DFT results

[r2SCAN+U] manganese(III) fluoride in P321: Curie temperature = 125 K, mean field temperature = 178 K, Curie Weiss temperature = 178 K, magnon bandwidth = 46 meV, spin wave stiffness = 48 meV Å², exchange stiffness = 1.6 pJ/m; vs measured: MnF3 (C2/c): Curie-Weiss temperature 8 K (Curie-Weiss fit above about 50 K, magnetic susceptibility)
[r2SCAN+SOC] Al2As2Ba in P21/c, holes (remark: The undoped crystal's own electrons and holes change the coefficient by 10 μV/K or more up to 10¹⁸ per cm³ at 900 K, and the second set's often at heavier doping and lower temperature too. Those values hang on the gap, and on giving electrons and holes the same relaxation time. r2SCAN usually makes a gap too narrow. HSE06 gives these bands a gap of 1.51 eV): Seebeck coefficient at 900 K (doping 1e+18 per cm³) = 673 μV/K, Seebeck coefficient at 900 K (doping 1e+19 per cm³) = 492 μV/K, Seebeck coefficient at 900 K (doping 1e+20 per cm³) = 296 μV/K, Seebeck coefficient at 900 K (doping 1e+21 per cm³) = 118 μV/K